Task: estimate the r2SCAN meta-GGA result for Pd₇Ag (Fm-3m, No. 225).
Answer: volume of the conventional unit cell 487.0 Å³, number of formula units Z 4 and volume per atom 15.22 Å³

Task: estimate the r2SCAN+rVV10 result for AuPbAs (P3m1, No. 156).
Answer: unit-cell volume (3 atoms) 71.98 Å³

Q: What does r2SCAN meta-GGA give for Ca5Ti2N6 (C2/m)?
A: The volume of the conventional unit cell (Z = 2) is 409.0 Å³.

Q: What does r2SCAN meta-GGA give for Hf3TiN4 (Pm-3m)?
A: The cell volume V is 88.67 Å³ and the number of atoms in the cell is 8.

Q: What does CHGNet 0.3.0 (machine-learned potential) give for SnSi3 (P2/m)?
A: The unit-cell volume (8 atoms) is 190.2 Å³.

Q: What does rev-vdW-DF2 give for CsCl-type RhMg (Pm-3m, No. 221)?
A: The volume of the conventional unit cell (2 atoms) is 29.78 Å³.

Task: estimate the r2SCAN meta-GGA result for Lu₂TiO₅ (P2₁/m, No. 11).
Answer: volume of the conventional unit cell (Z = 2) 203.8 Å³

Q: What does HSE06 hybrid DFT give for calcite-type SrCO₃ (R-3c, No. 167)?
A: The unit cell volume (hexagonal axes, Z = 6) is 434.7 Å³.

Task: estimate the r2SCAN meta-GGA result for Ta₃Ti₂CN₄ (P-6m2, No. 187).
Answer: volume of the unit cell (10 atoms) 105.8 Å³

Task: estimate the r2SCAN meta-GGA result for YVO₄ (P2₁/c, No. 14).
Answer: conventional cell volume (24 atoms) 297.6 Å³ and volume per atom 12.40 Å³

Q: What does WC give for dolomite-type MgCdC₂O₆?
A: The volume of the conventional unit cell (hexagonal axes, 30 atoms) is 310.2 Å³.

Task: estimate the r2SCAN meta-GGA result for Zr₂Cu₃Al (P6₃/mmc, No. 194).
Answer: cell volume 188.2 Å³ and number of formula units Z 2